Computed values

Compound  Symmetry  Method  Reuss bulk modulus at 300 K from a machine-learning interatomic potential [GPa]
tetragonal Cu<sub>4</sub>AgZn<sub>4</sub>Ga  P4/m, no. 83  a learned potential, Reuss's bound at 300 K, on a structure that the potential relaxed and DFT didn't  110.2